Simulation summary

r²SCAN gives strontium mercury fluoride (SrHg₃F₈) [Pm3̄m] a unit cell volume of 177.7 Å³ and a number of formula units Z of 1.